Computed values

DFT (r2SCAN) predicts that Lu₂Ni (I4/mcm) has an E_f of -0.2 eV per atom.

DFT (r2SCAN) predicts that CaCu₄Sn₂ (I4/mcm) has an E_f of -0.2 eV per atom.

DFT (r2SCAN) gives AsSiV (P4/nmm) an E_f of -0.5 eV per atom.

r2SCAN+U predicts that FeMoO(PO4) (P4122) has an E_f of -2.1 eV per atom.